First-principles data

Calculations on BaGe2O5 (Cmce) with r2SCAN yield a ΔH$_{f}$ of -2.24 eV atom⁻¹.

Calculations on Ca$_{3}$Mn$_{2}$N$_{4}$ (Pnna, No. 52) with r2SCAN yield a ΔH$_{f}$ of -0.94 eV atom⁻¹.

Calculations on Cu3(SeO3)2I2 (C2/m) with r²SCAN+U+rVV10 yield a ΔH$_{f}$ of -0.69 eV atom⁻¹.

Calculations on braunite (Mn$_{7}$SiO$_{12}$) with revPBE yield a ΔH$_{f}$ of -1.69 eV atom⁻¹. Experiment gives it a formation enthalpy of -4260 kJ/mol (braunite, 298.15 K).

With WC, we obtain for RbHgInF$_{6}$ (P312, No. 149) (remark: doubtful: it includes the strain energy of another functional's geometry) a ΔH$_{f}$ of -2.22 eV atom⁻¹.

With r²SCAN+U, we obtain for CoCrPaO$_{6}$ (P$\bar{1}$, No. 2) a ΔH$_{f}$ of -2.41 eV atom⁻¹.

With r2SCAN, we obtain for Ti$_{2}$NbMn (P4/mmm, No. 123) a ΔH$_{f}$ of -0.03 eV atom⁻¹.

Calculations on Ce$_{2}$FeRu$_{3}$ (R$\bar{3}$m, No. 166) with r2SCAN yield a ΔH$_{f}$ of -0.28 eV atom⁻¹.

Calculations on TlHBr (Immm, No. 71) with GAM yield a ΔH$_{f}$ of -0.68 eV atom⁻¹.

Calculations on NiGaCrO4 (Imma) with r²SCAN+U yield a ΔH$_{f}$ of -2.02 eV atom⁻¹.

Calculations on LiCrGeO$_{4}$ (Imma, No. 74) with r2SCAN yield a ΔH$_{f}$ of -2.20 eV atom⁻¹.

With PET-OMAD-S (machine-learned potential), we obtain for Ta$_{2}$TiSiC$_{4}$ (P3m1, No. 156) a ΔH$_{f}$ of -0.03 eV atom⁻¹.